| Formula | Symmetry | Case | Theory | Remark | Result |
|---|---|---|---|---|---|
| tetragonal Ge<sub>3</sub>C | P-4m2 | - | GGA-PBEsol | - | minimum optical phonon frequency ω<sub>min</sub> at the Γ point (imaginary modes negative) 97.38 cm^-1 |
| LiCuAl2Se4 | I-4 | - | r²SCAN+D4 | doubtful: it includes the strain energy of another functional's geometry | ΔE<sub>f</sub> -1.0 eV/atom |
| Pd3S | Cmcm | dilute In solute | r²SCAN | it replaces Pd; with a chemical potential of -0.06 eV for the replaced atom | impurity solution energy relative to its pure element -0.37 eV |
| orthorhombic CaB<sub>4</sub>S<sub>7</sub> | Pmn2<sub>1</sub> | vacant Ca site | r²SCAN with HSE06 band edges | - | charge-state transition level (+2/-1) referenced to the VBM 0.84 eV; charge-state transition level (+2/-1) under the CBM 2.93 eV; charge-state transition level (-1/-2) referenced to the VBM 1.13 eV; charge-state transition level (-1/-2) under the CBM 2.65 eV |
| Sn6GeAs7 | R-3 | spin-orbit: if heavy | Eliashberg theory (on r²SCAN's linear response, with PBEsol's spin-orbit correction) | - | coherence length ξ of the defect-free superconductor from r2SCAN, with any correction for spin-orbit interaction 265 nm; relative spread of the superconducting gap over the Fermi surface (r2SCAN, with any SOC correction) 25 %; electron–phonon coupling constant times mean square phonon energy (r2SCAN, including any spin–orbit correction) 121 meV² |
| rhombohedral Ag<sub>3</sub>Na<sub>2</sub>KSbP | R3m | - | r²SCAN | - | volumetric mass density 4.629 g/cc; ⟨d<sub>NN</sub>⟩ 2.809 Å; cell length a 5.743 Å; unit-cell edge length c 21.16 Å; average Ag-site bond length (first coordination sphere) 2.465 Å |
| rhombohedral ordered Mg<sub>0.5</sub>Zn<sub>0.5</sub>In | R-3m | - | r²SCAN | - | average atomic basin volume of magnesium from Bader analysis 8.5 Å³; average atomic basin volume of zinc from Bader analysis 18.2 Å³; average atomic basin volume of indium from Bader analysis 30.5 Å³ |
| BiSe<sub>2</sub>(100) (C2/m)/InAs(110) (F-43m) interface | - | - | r²SCAN+rVV10 | - | shortest interatomic distance across the interface 2.61 Å |
| triclinic GdKCl<sub>4</sub> | P-1 | - | r²SCAN+rVV10 | - | site-averaged Gd spin moment (incl. induced contributions) 7 Bohr magnetons |
| tetragonal Rh<sub>5</sub>NbMg<sub>4</sub> | P4/mmm | - | r²SCAN | - | free-carrier plasma energy without interband screening 4.00 eV; smallest principal Drude plasma energy ħω_p 3.30 eV; first (lowest) plasmon energy 14.68 eV; Q<sub>LSP</sub> (−ε′/ε″) at 633 nm 0.11; solar absorptance of an opaque sample 39 %; T<sub>vis</sub> of a 10 nm film 26 % |
| tetragonal ZnCu<sub>4</sub>Ni<sub>4</sub> (101) | I4/mmm | - | r²SCAN | - | specific surface energy 2.2 J/m² |
| orthorhombic In<sub>2</sub>BaSe<sub>4</sub> | Cccm | - | r²SCAN+rVV10 | - | electric field gradient V<sub>zz</sub> at Ba 4.15 ×10²¹ V/m²; η<sub>Q</sub>(Ba) 0.71; Ba quadrupolar coupling constant C<sub>Q</sub> (absolute value) 23.7 MHz; highest Ba NQR frequency 12.8 MHz; electric field gradient V<sub>zz</sub> at In -6.17 ×10²¹ V/m²; η<sub>Q</sub>(In) 0.52 |
| Ta2Nb3W | R-3m | - | HSE06 | - | minimum optical phonon frequency ω<sub>min</sub> at the Γ point (imaginary modes negative) 121.8 cm^-1 |
| cubic ordered AlSb<sub>0.125</sub>As<sub>0.875</sub> | F-43m | O at the Sb position, growth conditions giving the lowest defect formation energy | r²SCAN with HSE06 band edges | - | formation energy E<sub>f</sub> of the defect with charge +1 for a Fermi level at the top of the valence band 1.34 eV; formation energy E<sub>f</sub> of the defect with charge -1 for a Fermi level at the top of the valence band 3.77 eV |
| orthorhombic MoO<sub>5</sub>P | Pnma | - | r²SCAN+U | without LO-TO splitting | highest phonon wavenumber at q = 0 (without LO–TO splitting) 1168 cm^-1 |
| rhombohedral TiSTe | R-3m | - | r²SCAN-L | - | N(E) within ~0.2 eV of E<sub>F</sub> 0.430 states/eV per atom |
| orthorhombic Ga<sub>5</sub>Ir<sub>3</sub>Ca<sub>2</sub> | Ibam | - | r²SCAN | - | ε″ (interband, 0.5 eV) 67; ε″ (interband, 0.75 eV) 41; ε″ (interband, 1 eV) 22; ε″ (interband, 1.25 eV) 15; ε″ (interband, 1.5 eV) 15; ε″ (interband, 2 eV) 16 |
| monoclinic ZnSnPb<sub>2</sub>Se<sub>4</sub> | Pm | - | GLLB-SC | - | calculated minimum direct energy gap 1.248 eV |
| NaCa3SiS3 | I-43m | neutral S vacancy, S-rich | r²SCAN | - | formation enthalpy 5.0 eV |
| Cu3TeS3Br | R3m | - | r²SCAN with spin–orbit coupling | - | spin splitting of the valence band 0.00 meV; spin-splitting parameter α of the valence band 0.11 eV Å; conduction-band spin splitting 0.00 meV |
| SrF<sub>2</sub>(110) (Fm-3m)/ZrO<sub>2</sub>(110) (Pca2<sub>1</sub>) interface | - | - | r²SCAN+rVV10 | - | work of separation W<sub>sep</sub> 1.30 J/m²; shortest interatomic distance across the interface 2.09 Å; interfacial dipole shift -1.17 eV |
| monoclinic CrYO<sub>4</sub> | P2<sub>1</sub>/c | - | HSE06 | - | calculated min. direct gap 2.29 eV |
| monoclinic Nb<sub>2</sub>CoSr<sub>3</sub>O<sub>9</sub> | C2/m | - | r²SCAN+U | - | electric field gradient V<sub>zz</sub> at Co 10.9 ×10²¹ V/m²; η<sub>Q</sub>(Co) 0.10; Co quadrupolar coupling constant C<sub>Q</sub> (absolute value) 110 MHz; highest Co NQR frequency 23.6 MHz; electric field gradient V<sub>zz</sub> at Nb 1.07 ×10²¹ V/m²; η<sub>Q</sub>(Nb) 0.35 |
| monoclinic MoZrO<sub>4</sub> | C2/m | - | HSE06 | - | calculated bandgap energy 1.7 eV |